Within DFT-r2SCAN, Ba2Mg6AgGa (space group R-3m) is found to have a Mg–Ag nearest-neighbor distance of 2.65 Å, a Mg–Ga nearest-neighbor distance of 2.77 Å and a Ba–Mg nearest-neighbor distance of 3.77 Å.

La7HgBr12 (space group R-3) was studied in r²SCAN+rVV10, where its La–Br nearest-neighbor distance equals 3.04 Å and its La–Hg nearest-neighbor distance equals 3.08 Å.

Within DFT-r2SCAN, Ga<sub>5</sub>Cu<sub>2</sub>Ba (space group Immm) is found to have a Cu–Ga nearest-neighbor distance of 2.37 Å and a Ba–Cu nearest-neighbor distance of 3.40 Å.

Within DFT-r2SCAN, Pd<sub>4</sub>RuTi<sub>5</sub> (space group P4/mmm) is found to have a Ti–Ru nearest-neighbor distance of 2.61 Å and a Ti–Pd nearest-neighbor distance of 2.72 Å.

zinc silicate phase IV was studied in DFT-r2SCAN, where its Si–O nearest-neighbor distance equals 1.63 Å and its Zn–O nearest-neighbor distance equals 1.93 Å.

NiRb<sub>3</sub>O<sub>3</sub> (space group C2/m) was studied in r²SCAN+U, where its Ni–O nearest-neighbor distance equals 1.83 Å and its Rb–O nearest-neighbor distance equals 2.71 Å.

Zn<sub>3</sub>AuZr<sub>2</sub> (space group Fmmm) was studied in DFT-r2SCAN, where its shortest Zn–Zn distance equals 2.49 Å, its Au–Zn nearest-neighbor distance equals 2.60 Å, its Zr–Zn nearest-neighbor distance equals 2.95 Å and its Zr–Au nearest-neighbor distance equals 2.97 Å.

Within r²SCAN+U, YCrP<sub>2</sub>O<sub>8</sub> (space group P-3m1) is found to have a P–O nearest-neighbor distance of 1.52 Å, a Cr–O nearest-neighbor distance of 1.96 Å and an Y–O nearest-neighbor distance of 2.41 Å.

Within DFT-r2SCAN, LaCu2GeP (space group P4/nmm) is found to have a Cu–P nearest-neighbor distance of 2.32 Å, a Cu–Ge nearest-neighbor distance of 2.48 Å and a La–P nearest-neighbor distance of 3.15 Å.

Within r²SCAN+rVV10, 6R-lead iodide is found to have a Pb–I nearest-neighbor distance of 3.24 Å.

BaCs<sub>5</sub>Br<sub>6</sub> (space group C2/m) was studied in r²SCAN+rVV10, where its Ba–Br nearest-neighbor distance equals 3.27 Å and its Cs–Br nearest-neighbor distance equals 3.58 Å.

In2S3 (space group P21/m) was studied in DFT-r2SCAN, where its In–S nearest-neighbor distance equals 2.41 Å.

Within DFT-r2SCAN, NpLa<sub>3</sub>O<sub>7</sub> (space group P-1) is found to have a Np–O nearest-neighbor distance of 2.03 Å and a La–O nearest-neighbor distance of 2.34 Å.

Within DFT-r2SCAN, Ni<sub>3</sub>Hf<sub>2</sub>P<sub>3</sub> (space group Pnma) is found to have a Ni–P nearest-neighbor distance of 2.18 Å and a Hf–P nearest-neighbor distance of 2.58 Å.

Within r²SCAN+rVV10, C<sub>8</sub>H<sub>12</sub>Ag<sub>2</sub>N<sub>4</sub>O<sub>6</sub>S (space group C2/c) is found to have an O–H nearest-neighbor distance of 0.98 Å, a C–H nearest-neighbor distance of 1.08 Å, a C–N nearest-neighbor distance of 1.34 Å, an O–S nearest-neighbor distance of 1.49 Å and an Ag–N nearest-neighbor distance of 2.16 Å.

Ca2Ag3Ga4Al (space group P-4m2) was studied in DFT-r2SCAN, where its Ag–Ga nearest-neighbor distance equals 2.54 Å, its Ga–Al nearest-neighbor distance equals 2.63 Å and its Ca–Ga nearest-neighbor distance equals 3.23 Å.